tetragonal Fe2B: theory against experiment

Density
- calculated, r²SCAN: 7.41 g/cm³
- calculated, revTPSS: 7.75 g/cm³
- calculated, GGA-PBE: 7.544 g/cm³
- calculated, GGA-PBEsol: 7.762 g/cm³
- expt.: 7.43 g/cm³